First-principles data

Within mBEEF, CsH<sub>6</sub>IrSr (space group F-43m, #216) is found to have a cell volume (36 atoms) of 563.4 Å³. Within PBEsol, Br<sub>6</sub>LiRbTe (space group P312, #149) is found to have a volume of the conventional unit cell of 321.2 Å³ and a number of formula units Z of 1.